Calculated properties

* Sn₂Nb (Fddd, no. 70): r²SCAN convex hull distance ΔE_hull 0.0 meV/atom, cohesive energy of the solid 4.43 eV/atom, DOS at EF 0.54 per eV per atom, unrenormalized Sommerfeld coefficient γ0 3.78 mJ/(mol K²), ρ_calc 8.12 g/cm3, formation energy per atom including spin-orbit coupling -0.113 eV/atom; vs lab value: density 8.08 g/cm³
* MgRhBi2 (P-3m1): r²SCAN convex hull distance ΔE_hull 11 meV/atom, cohesive energy of the solid 3.21 eV/atom, DOS at EF 0.39 per eV per atom, unrenormalized Sommerfeld coefficient γ0 3.64 mJ/(mol K²), ρ_calc 9.45 g/cm3, formation energy per atom including spin-orbit coupling -0.245 eV/atom
* Ag₅Ti₂ (I4/mmm, no. 139): r²SCAN convex hull distance ΔE_hull 4 meV/atom, cohesive energy of the solid 3.41 eV/atom, DOS at EF 0.31 per eV per atom, unrenormalized Sommerfeld coefficient γ0 5.04 mJ/(mol K²), ρ_calc 8.77 g/cm3
* Mn₆O₅F₇ (C2, no. 5): r²SCAN+U convex hull distance ΔE_hull 38 meV/atom, DOS at EF 0.05 per eV per atom, unrenormalized Sommerfeld coefficient γ0 2.2 mJ/(mol K²), ρ_calc 4.43 g/cm3
* Al₂Sr (P4/nmm, no. 129): r²SCAN convex hull distance ΔE_hull 17 meV/atom, cohesive energy of the solid 3.28 eV/atom, DOS at EF 0.19 per eV per atom, unrenormalized Sommerfeld coefficient γ0 1.32 mJ/(mol K²), ρ_calc 2.98 g/cm3; vs lab value: Al2Sr (orthorhombic, Imma): density 3.12 g/cm³
* Y₈NTe₄Se₃ (R-3m, no. 166): r²SCAN+rVV10 convex hull distance ΔE_hull 85 meV/atom, cohesive energy of the solid 5.36 eV/atom, DOS at EF 0.38 per eV per atom, unrenormalized Sommerfeld coefficient γ0 14.2 mJ/(mol K²), ρ_calc 6.09 g/cm3, formation energy per atom including spin-orbit coupling -1.749 eV/atom
* ScMg3Au2 (Pmc21): r²SCAN convex hull distance ΔE_hull 8 meV/atom, cohesive energy of the solid 3.25 eV/atom, DOS at EF 0.51 per eV per atom, unrenormalized Sommerfeld coefficient γ0 7.26 mJ/(mol K²), ρ_calc 7.16 g/cm3, formation energy per atom including spin-orbit coupling -0.605 eV/atom
* Y3MgGa (Cmcm): r²SCAN convex hull distance ΔE_hull 64 meV/atom, cohesive energy of the solid 3.69 eV/atom, DOS at EF 0.57 per eV per atom, unrenormalized Sommerfeld coefficient γ0 6.75 mJ/(mol K²), ρ_calc 4.52 g/cm3
* Cu₅Zr (P6/mmm, no. 191): r²SCAN convex hull distance ΔE_hull 77 meV/atom, cohesive energy of the solid 4.25 eV/atom, DOS at EF 0.93 per eV per atom, unrenormalized Sommerfeld coefficient γ0 13.08 mJ/(mol K²), ρ_calc 8.31 g/cm3
* AgY₂La (P4/mmm, no. 123): r²SCAN convex hull distance ΔE_hull 34 meV/atom, cohesive energy of the solid 3.89 eV/atom, DOS at EF 1.21 per eV per atom, unrenormalized Sommerfeld coefficient γ0 11.40 mJ/(mol K²), ρ_calc 5.96 g/cm3
* PtIrRhCo (P4mm, no. 99): r²SCAN convex hull distance ΔE_hull 51 meV/atom, cohesive energy of the solid 5.77 eV/atom, DOS at EF 1.03 per eV per atom, unrenormalized Sommerfeld coefficient γ0 9.68 mJ/(mol K²), ρ_calc 16.75 g/cm3, formation energy per atom including spin-orbit coupling -0.034 eV/atom
* Co₇La₃C₂ (R-3m, no. 166): r²SCAN convex hull distance ΔE_hull 151 meV/atom, cohesive energy of the solid 4.98 eV/atom, DOS at EF 0.35 per eV per atom, unrenormalized Sommerfeld coefficient γ0 9.8 mJ/(mol K²), ρ_calc 8.72 g/cm3
* Ga₃Fe₄V (Fmmm, no. 69): r²SCAN convex hull distance ΔE_hull 134 meV/atom, cohesive energy of the solid 4.03 eV/atom, DOS at EF 0.39 per eV per atom, unrenormalized Sommerfeld coefficient γ0 7.44 mJ/(mol K²), ρ_calc 8.07 g/cm3
* TaP₂ (C2/m, no. 12): r²SCAN convex hull distance ΔE_hull 0.0 meV/atom, cohesive energy of the solid 5.66 eV/atom, DOS at EF 0.05 per eV per atom, unrenormalized Sommerfeld coefficient γ0 0.33 mJ/(mol K²), ρ_calc 8.44 g/cm3, formation energy per atom including spin-orbit coupling -0.751 eV/atom; vs lab value: density 8.41 g/cm³ (NbAs2 type)
* Sr6SnGe2 (Immm): r²SCAN convex hull distance ΔE_hull 85 meV/atom, cohesive energy of the solid 3.02 eV/atom, DOS at EF 0.18 per eV per atom, unrenormalized Sommerfeld coefficient γ0 3.87 mJ/(mol K²), ρ_calc 4.03 g/cm3, formation energy per atom including spin-orbit coupling -0.599 eV/atom
* Sn₂Au₄La₃ (C2/m, no. 12): r²SCAN convex hull distance ΔE_hull 15 meV/atom, cohesive energy of the solid 4.47 eV/atom, DOS at EF 0.27 per eV per atom, unrenormalized Sommerfeld coefficient γ0 5.67 mJ/(mol K²), ρ_calc 10.43 g/cm3, formation energy per atom including spin-orbit coupling -0.934 eV/atom
* RhIrZn2 (Cm): r²SCAN convex hull distance ΔE_hull 43 meV/atom, cohesive energy of the solid 4.18 eV/atom, DOS at EF 0.30 per eV per atom, unrenormalized Sommerfeld coefficient γ0 2.84 mJ/(mol K²), ρ_calc 12.9 g/cm3, formation energy per atom including spin-orbit coupling -0.297 eV/atom
* Zr (Ibam, no. 72): r²SCAN convex hull distance ΔE_hull 20 meV/atom, cohesive energy of the solid 5.67 eV/atom, DOS at EF 1.05 per eV per atom, unrenormalized Sommerfeld coefficient γ0 2.47 mJ/(mol K²), ρ_calc 6.46 g/cm3; vs lab value: Zr (P63/mmc): cohesive energy 6.31 eV per atom (heat of atomization), Sommerfeld coefficient 2.8 mJ/(mol K²) (normal state, high-purity sample, low-temperature calorimetry), density 6490 kg/m³ (343 K)
* Fe8Al (I4/mmm): r²SCAN convex hull distance ΔE_hull 28 meV/atom, cohesive energy of the solid 4.61 eV/atom, DOS at EF 0.62 per eV per atom, unrenormalized Sommerfeld coefficient γ0 13.05 mJ/(mol K²), ρ_calc 7.32 g/cm3
* Zr3Co2PdAl3 (P-62m): r²SCAN convex hull distance ΔE_hull 2 meV/atom, cohesive energy of the solid 5.22 eV/atom, DOS at EF 0.52 per eV per atom, unrenormalized Sommerfeld coefficient γ0 11.16 mJ/(mol K²), ρ_calc 6.48 g/cm3
* Np4PuS5 (I4/m): r²SCAN convex hull distance ΔE_hull 1 meV/atom, cohesive energy of the solid 5.63 eV/atom, DOS at EF 0.70 per eV per atom, unrenormalized Sommerfeld coefficient γ0 16.6 mJ/(mol K²), ρ_calc 9.95 g/cm3, formation energy per atom including spin-orbit coupling -2.007 eV/atom
* Pd₅Rh₄Ge₄ (I4/m, no. 87): r²SCAN convex hull distance ΔE_hull 66 meV/atom, cohesive energy of the solid 4.86 eV/atom, DOS at EF 0.59 per eV per atom, unrenormalized Sommerfeld coefficient γ0 18.1 mJ/(mol K²), ρ_calc 10.75 g/cm3
* ZnRhRuSi (F-43m, no. 216): r²SCAN convex hull distance ΔE_hull 19 meV/atom, cohesive energy of the solid 5.06 eV/atom, DOS at EF 0.25 per eV per atom, unrenormalized Sommerfeld coefficient γ0 2.32 mJ/(mol K²), ρ_calc 9.72 g/cm3
* PdSr₄ (I4/mmm, no. 139): r²SCAN+rVV10 convex hull distance ΔE_hull 7 meV/atom, cohesive energy of the solid 2.71 eV/atom, DOS at EF 0.72 per eV per atom, unrenormalized Sommerfeld coefficient γ0 8.55 mJ/(mol K²), ρ_calc 3.35 g/cm3
* La2Pt4Ga3Bi (P-4m2): r²SCAN convex hull distance ΔE_hull 69 meV/atom, cohesive energy of the solid 5.10 eV/atom, DOS at EF 0.50 per eV per atom, unrenormalized Sommerfeld coefficient γ0 11.9 mJ/(mol K²), ρ_calc 11.75 g/cm3, formation energy per atom including spin-orbit coupling -0.923 eV/atom
* V₅Si₃B (P6₃/mcm, no. 193): r²SCAN convex hull distance ΔE_hull 1 meV/atom, cohesive energy of the solid 5.52 eV/atom, DOS at EF 0.56 per eV per atom, unrenormalized Sommerfeld coefficient γ0 11.97 mJ/(mol K²), ρ_calc 5.43 g/cm3
* Al₆Rh (Cmcm, no. 63): r²SCAN convex hull distance ΔE_hull 55 meV/atom, cohesive energy of the solid 4.21 eV/atom, DOS at EF 0.35 per eV per atom, unrenormalized Sommerfeld coefficient γ0 5.74 mJ/(mol K²), ρ_calc 4.04 g/cm3
* Zn₃Au₅ (P4/mmm, no. 123): r²SCAN convex hull distance ΔE_hull 8 meV/atom, cohesive energy of the solid 2.87 eV/atom, DOS at EF 0.23 per eV per atom, unrenormalized Sommerfeld coefficient γ0 4.32 mJ/(mol K²), ρ_calc 15.22 g/cm3, formation energy per atom including spin-orbit coupling -0.188 eV/atom
* Ir₄FeY₂Si₃ (P-4m2, no. 115): r²SCAN convex hull distance ΔE_hull 6 meV/atom, cohesive energy of the solid 6.57 eV/atom, DOS at EF 0.43 per eV per atom, unrenormalized Sommerfeld coefficient γ0 10.2 mJ/(mol K²), ρ_calc 10.87 g/cm3, formation energy per atom including spin-orbit coupling -1.016 eV/atom
* YYb₂SbO₆ (P2₁/c, no. 14): r²SCAN convex hull distance ΔE_hull 202 meV/atom, cohesive energy of the solid 5.67 eV/atom, DOS at EF 0.23 per eV per atom, unrenormalized Sommerfeld coefficient γ0 5.5 mJ/(mol K²), ρ_calc 8.17 g/cm3, formation energy per atom including spin-orbit coupling -2.884 eV/atom
* Pu₃I₃Cl₅ (P-62m, no. 189): r²SCAN+U convex hull distance ΔE_hull 61 meV/atom, DOS at EF 0.97 per eV per atom, unrenormalized Sommerfeld coefficient γ0 25.1 mJ/(mol K²), ρ_calc 5.15 g/cm3, density of states at the Fermi level with spin-orbit coupling 0.94 per eV per atom
* In₃Sc₅Y (P6₃/mcm, no. 193): r²SCAN convex hull distance ΔE_hull 19 meV/atom, cohesive energy of the solid 3.96 eV/atom, DOS at EF 0.89 per eV per atom, unrenormalized Sommerfeld coefficient γ0 18.90 mJ/(mol K²), ρ_calc 5.07 g/cm3